Calculated properties

1. C24H42Br2N2S2Si2 (space group P-1): r2SCAN+rVV10 nearest neighbours (H–C) 1.09 Å, nearest neighbours (N–C) 1.32 Å, nearest neighbours (C–C) 1.39 Å, nearest neighbours (C–S) 1.73 Å, nearest neighbours (C–Br) 1.88 Å, nearest neighbours (Si–C) 1.89 Å
2. RbCuTe (space group C2/m): r2SCAN+rVV10 nearest neighbours (Cu–Cu) 2.50 Å, nearest neighbours (Cu–Te) 2.57 Å, nearest neighbours (Rb–Cu) 3.25 Å
3. Cd2PaPuO8 (space group Cmmm): r²SCAN nearest neighbours (Pu–O) 1.90 Å, nearest neighbours (Pa–O) 2.01 Å, nearest neighbours (Cd–O) 2.26 Å
4. YbAuCd (space group Pnma): r²SCAN nearest neighbours (Au–Cd) 2.83 Å, nearest neighbours (Yb–Au) 3.04 Å
5. Ba2SrV2O8 (space group R3m): r²SCAN nearest neighbours (V–O) 1.69 Å, nearest neighbours (Sr–O) 2.53 Å, nearest neighbours (Ba–O) 2.58 Å
6. NaBiCu2F8 (space group I422): r²SCAN nearest neighbours (Cu–F) 1.89 Å, nearest neighbours (Bi–F) 2.36 Å, nearest neighbours (Na–F) 2.40 Å
7. NaUICl4 (space group C2/m): r2SCAN+U nearest neighbours (U–Cl) 2.57 Å, nearest neighbours (Na–Cl) 2.74 Å, nearest neighbours (U–I) 3.11 Å
8. LaScZn2Ga2 (space group P-3m1): r²SCAN nearest neighbours (Zn–Ga) 2.52 Å, nearest neighbours (Sc–Zn) 2.88 Å, nearest neighbours (La–Ga) 3.28 Å
9. CaPt2InSn (space group P2_1/m): r²SCAN nearest neighbours (Pt–Sn) 2.58 Å, nearest neighbours (Pt–In) 2.71 Å, nearest neighbours (Ca–Pt) 3.01 Å
10. CeAgBr4 (space group P2/m): r2SCAN+rVV10 nearest neighbours (Ag–Br) 2.87 Å, nearest neighbours (Ce–Br) 2.87 Å
11. Mg2RhPt (space group P4/mmm): r²SCAN nearest neighbours (Mg–Rh) 2.67 Å, nearest neighbours (Mg–Pt) 2.72 Å
12. Ca2Pd4InSn3 (space group P-4m2): r²SCAN nearest neighbours (Pd–Sn) 2.60 Å, nearest neighbours (Pd–In) 2.71 Å, nearest neighbours (Ca–Sn) 3.42 Å
13. Sc2Rh5GaB2 (space group P4/mbm): r²SCAN nearest neighbours (Rh–B) 2.18 Å, nearest neighbours (Rh–Ga) 2.60 Å, nearest neighbours (Sc–B) 2.63 Å
14. CuV3(PO4)6 (space group R3): r²SCAN nearest neighbours (P–O) 1.50 Å, nearest neighbours (V–O) 1.81 Å, nearest neighbours (Cu–O) 1.94 Å
15. Au5In (space group C2/m): r²SCAN nearest neighbours (Au–In) 2.91 Å, nearest neighbours (Au–Au) 2.92 Å
16. C12H12CdI2N2 (space group C2/c): r2SCAN+rVV10 nearest neighbours (N–H) 1.02 Å, nearest neighbours (H–C) 1.08 Å, nearest neighbours (C–C) 1.39 Å, nearest neighbours (N–Cd) 2.34 Å, nearest neighbours (Cd–I) 2.87 Å
17. Sr2P2S6 (space group P21/c): r²SCAN nearest neighbours (P–S) 2.02 Å, nearest neighbours (Sr–S) 3.06 Å
18. KZnFeF6 (space group Imma): r2SCAN+U nearest neighbours (Fe–F) 1.92 Å, nearest neighbours (Zn–F) 1.95 Å, nearest neighbours (K–F) 2.68 Å
19. Sr2EuTaO6 (space group R-3): r²SCAN nearest neighbours (Ta–O) 2.00 Å, nearest neighbours (Eu–O) 2.29 Å, nearest neighbours (Sr–O) 2.50 Å
20. PbCdOF2 (space group Cmcm): r2SCAN+rVV10 nearest neighbours (Cd–O) 2.17 Å, nearest neighbours (Pb–O) 2.33 Å, nearest neighbours (Cd–F) 2.35 Å
21. SrIrGa3 (space group I4mm): r²SCAN nearest neighbours (Ir–Ga) 2.44 Å, nearest neighbours (Sr–Ga) 3.28 Å
22. Tl3UF8 (space group I4/mmm): r2SCAN+U nearest neighbours (U–F) 2.21 Å, nearest neighbours (Tl–F) 2.83 Å
23. CaHf2TiN4 (space group Imma): r²SCAN nearest neighbours (Hf–N) 2.19 Å, nearest neighbours (Ti–N) 2.27 Å, nearest neighbours (Ca–N) 2.33 Å
24. Rb2PbPuSe4 (space group P2/m): r2SCAN+rVV10 nearest neighbours (Pu–Se) 2.81 Å, nearest neighbours (Pb–Se) 3.05 Å, nearest neighbours (Rb–Se) 3.35 Å
25. CaPd4Si12 (space group Im-3): r²SCAN nearest neighbours (Si–Si) 2.37 Å, nearest neighbours (Pd–Si) 2.43 Å, nearest neighbours (Ca–Si) 3.24 Å
26. AgZn4Al (space group F-43m): r²SCAN nearest neighbours (Zn–Zn) 2.52 Å, nearest neighbours (Ag–Zn) 2.96 Å, nearest neighbours (Zn–Al) 2.96 Å
27. Cs2RbCrOF5 (space group Fmm2): r2SCAN+U nearest neighbours (Cr–O) 1.68 Å, nearest neighbours (Cr–F) 1.89 Å, nearest neighbours (Rb–F) 2.67 Å, nearest neighbours (Cs–F) 3.19 Å
28. Li3U3S8 (space group R-3m): r²SCAN nearest neighbours (Li–S) 2.55 Å, nearest neighbours (U–S) 2.66 Å
29. CsTlSc2Br8 (space group R-3): r2SCAN+rVV10 nearest neighbours (Sc–Br) 2.48 Å, nearest neighbours (Tl–Br) 3.29 Å, nearest neighbours (Cs–Br) 3.77 Å
30. Tl2AgBrCl3 (space group Amm2): r2SCAN+rVV10 nearest neighbours (Ag–Cl) 2.44 Å, nearest neighbours (Ag–Br) 2.56 Å, nearest neighbours (Tl–Cl) 3.25 Å
31. BaLa4Cu5O12 (space group P4/m): r2SCAN+U nearest neighbours (Cu–O) 1.90 Å, nearest neighbours (La–O) 2.43 Å, nearest neighbours (Ba–O) 2.94 Å
32. C10H8N2O8 (space group P2_1/c): r2SCAN+rVV10 nearest neighbours (H–O) 0.98 Å, nearest neighbours (C–H) 1.09 Å, nearest neighbours (C–O) 1.21 Å, nearest neighbours (O–N) 1.36 Å, nearest neighbours (C–C) 1.39 Å